cristobalite-like germanium diselenide (space group I-42d, no. 122) by r2SCAN → unit-cell volume (12 atoms) 338.0 Å³, volume per atom 28.17 Å³
Cs2MnCl4 (space group I4/mmm) by PBEsol (remark: not the ground state) → unit-cell volume (14 atoms) 428.4 Å³, volume per atom 30.60 Å³